Computed values

rVV10 gives ScInS3 (Cmc21, no. 36) (remark: without LO-TO splitting) a highest-frequency Γ mode without LO–TO splitting of 348 cm^-1.
DFT-r2SCAN gives LaPd2In5 (Immm, no. 71) a lightness in the CIE L*a*b* color space of 83, a color coordinate a* of -1, a b* coordinate in CIELAB colour space of 3 and a CIELAB chroma C* of 3.
r2SCAN+rVV10 predicts that KHSe (I4mm) has a mh* (harmonic average over directions) of 0.971 m_0.
DD-r2SCANH with spin-orbit coupling gives Sr10PbBi4HfO24 (P-1, no. 2) a calculated energy gap of 3.07 eV.
r2SCAN+rVV10 gives glassy Bi–Al–Ta–O (23.7 at.% Bi, 12.5 at.% Al, 2.7 at.% Ta and 61.1 at.% O) (remark: a learned potential made the glass) an average Born effective charge of Al of 2.89 e, an average Born effective charge of Bi of 3.89 e, an average Born effective charge of O of -2.38 e and an average Born effective charge of Ta of 6.11 e.
HSE06 with spin–orbit coupling gives p-type carriers in Al2SiO4F2 (Pnma, no. 62) a maximum S²σ/τ at room temperature of 8.1 ×10¹⁰ W/(m K² s), a maximum S²σ/τ at 600 K of 18 ×10¹⁰ W/(m K² s) and a maximum S²σ/τ at 900 K of 24 ×10¹⁰ W/(m K² s).
DFT (LDA) gives MnPd5As (P4/mmm, no. 123) (uud state) a magnetization M of 0.20 μB per atom.
DFT-r2SCAN predicts that Ta3Nb4Au2 (C2/m) has a partial DOS of Ta 5d states at EF per eV and Ta atom of 0.91, a partial DOS of Nb 4d states at EF per eV and Nb atom of 0.85 and a partial DOS of Au 5d states at EF per eV and Au atom of 0.19.
DFT-r2SCAN gives Ba2SrAl (P4/mmm, no. 123) a magnitude of e²qQ/h at the Sr site of 14.6 MHz, a highest pure quadrupole resonance frequency of strontium of 2.43 MHz, a Vzz(Al) of -0.48 ×10²¹ V/m², a (Vxx − Vyy)/Vzz at the Al site of 0.00, a magnitude of e²qQ/h at the Al site of 1.69 MHz and a highest pure quadrupole resonance frequency of aluminum of 0.506 MHz.
r2SCAN+U gives 2H delafossite AgCoO2 a largest phonon frequency in the Brillouin zone of 711 cm^-1, a frequency of the uppermost LO branch as q → 0 of 711 cm^-1, an average phonon frequency of 390 cm^-1, a ΘD from the first moment of the phonon DOS of 747 K, a max. phononic bandgap width of 34 cm^-1 and a zero-point energy of 72.4 meV per atom.
DFT-r2SCAN gives MgAg7 (Fm-3m, no. 225) a reflectance trough wavelength of 390 nm and a reflectance at the dip of 33 %.
r2SCAN with spin–orbit coupling predicts that n-type conduction in Ba3Sc2WO9 (P-3m1, no. 164) has a S (300 K, doping 1e+18 cm⁻³) of -576 uV/K, a S (300 K, doping 1e+19 cm⁻³) of -385 uV/K, a S (300 K, doping 1e+20 cm⁻³) of -235 uV/K and a S (300 K, doping 1e+21 cm⁻³) of -113 uV/K.